r²SCAN+rVV10 run on C₁₁H₁₆N₆O₆ [P1̄] finished: CBM effective mass = 12.00 m₀
r²SCAN+rVV10 shifted to the HSE06 gap run on SiH₄Te [Amm2] finished: long-wavelength index of refraction = 1.94, clamped-ion dielectric permittivity ε(∞) = 3.76, optical constant n at 589 nm = 2.02, optical birefringence (λ → ∞) = 0.425, birefringence Δn at 589 nm = 0.506, Abbe's number = 17
r²SCAN+U run on sodium iron trifluoride (NaFeF₃) [Cmcm], 300 K finished: lattice thermal conductivity along the a axis = 2.8 W/m·K, b-direction phonon thermal conductivity k_ph = 1.8 W/m·K, LTC along the c-axis = 2.8 W/m·K
r²SCAN+rVV10 with HSE06 band edges run on SrTiO₃(110) (Pm3̄m)/Sr₂Nb₂O₇(010) (Cmc2₁) finished: barrier height for holes going from SrTiO₃ to Sr₂Nb₂O₇ = 0.811 eV, barrier height for electrons going from Sr₂Nb₂O₇ to SrTiO₃ = 0.0944 eV
r2SCAN run on SrZn2Sn2 [P21/m] finished: relative change in cell parameter a (%) for a relative volume change of 1% = 0.30, per cent change in b-axis length for a unit-cell volume change of 1 per cent = 0.40, Δc/c (%) per 1% ΔV/V = 0.30
HSE06 run on Hf3Ru4Ge [Pmmm] finished: calculated energy band gap = 0.0 eV
r2SCAN run on HgZn₃Se₂Te₂ [R3m] finished: mean atomic volume = 27 Å^3/atom
GW (G0W0@HSE06) run on Ag₂HgSnTe₂S₂ [C2] finished: calculated minimum direct band gap = 0.87 eV, renormalisation factor Z at the valence-band maximum = 0.76, QP weight at the CBM = 0.78, calculated E_gap with SO coupling = 0.78 eV, calculated minimum direct band gap with spin-orbit coupling = 0.78 eV
r2SCAN run on Ba₂Au₂SnAs [P6̄m2] finished: volume scaling exponent of the magnetic moment = -2.45, bulk modulus = 49.4 GPa
r²SCAN+rVV10 run on bilayer Sb2TeSe2 finished: normal stiffness K_n = 39.5 GPa/nm, shear stiffness K_s = 16.1 GPa/nm, vertical gap between the layers' outermost atomic centres = 2.98 Å
r2SCAN run on Zr4CSb2N [P-3m1] finished: 5p orbital population per Sb atom (occupied states) = 3.6, E_F-referenced center of mass of the occupied Sb 5p partial DOS = -3.23 eV, 2p orbital population per N atom (occupied states) = 4.1, E_F-referenced center of mass of the occupied N 2p partial DOS = -5.11 eV
r²SCAN+rVV10 with HSE06 band edges run on Immm Sr2PdO3(001) on P-3m1 BaMg2Sb2(0001) finished: barrier height for holes going from Sr₂PdO₃ to BaMg₂Sb₂ = -1.36 eV, barrier height for electrons going from BaMg₂Sb₂ to Sr₂PdO₃ = -0.49 eV